First-principles data

Co2 O11 Se2 V2 (P2_1/m) by r2SCAN+U → stiffness coefficient c44 45.0 GPa, stiffness coefficient c55 33.5 GPa, stiffness coefficient c66 43.2 GPa, stiffness coefficient c15 1.9 GPa, stiffness coefficient c25 9.6 GPa, stiffness coefficient c35 -3.0 GPa